Simulation summary

## K2Li2OI2 (I4/mmm)
SevenNet-0 (machine-learned potential) results
lowest Γ-point phonon frequency excluding acoustic modes (imaginary reported as negative): -67.96 cm^-1

## NbHfYO$_{6}$ (No. 7)
r²SCAN results
formation energy from the elements: -3.52 eV/atom

## zinc uranate (No. 74)
r²SCAN results
ion-clamped dielectric constant: 5.48

## La$_{4}$Se$_{3}$S$_{2}$O$_{2}$ (No. 38)
PW91 results
lowest Γ-point phonon frequency excluding acoustic modes (imaginary reported as negative): -109.7 cm^-1

## TaThN$_{3}$ (No. 161)
r²SCAN results
volumetric mass density: 11.39 g/cm^3
ΔE vs. competing phases: 12 meV/atom
E$_{coh}$: 7.35 eV/atom

## VAl$_{2}$FeO$_{6}$ (No. 146)
r²SCAN results
volumetric mass density: 4.61 g/cm^3
ΔE vs. competing phases: 57 meV/atom
E$_{coh}$: 6.05 eV/atom

## AlIrCoFe (No. 129)
r²SCAN results
formation energy from the elements: -0.55 eV/atom

## PbLiF$_{3}$ (No. 221)
HSE06 results
computed lowest direct band-gap energy E$_{dir}$: 5.187 eV

## YRh3H (Pm-3m)
r2SCAN with the coupling to phonons results
electronic specific heat coefficient γ calculated with r2SCAN: 11.57 mJ/(mol K²)

## Si4As2S11 (C2)
r²SCAN results
volumetric mass density: 1.46 g/cm^3
ΔE vs. competing phases: 28 meV/atom
E$_{coh}$: 3.91 eV/atom

## calcium bromide chloride (No. 62)
r2SCAN+rVV10 results
average volume per atom: 24.1 Å3/atom

## MgZnTe2 (P-4m2), +1% biaxial strain in the (001) plane
GGA-PBEsol results
ε$_{zz}$ (z normal to the (001) plane): -1.192 %